Computed values

DFT (r2SCAN) gives Al2CoRu2Ti (P3m1, #156) a formation energy per atom of -0.73 eV atom⁻¹.
r2SCAN+rVV10 gives NaBeSi3P5 (C2/c) a formation energy per atom of -0.39 eV atom⁻¹.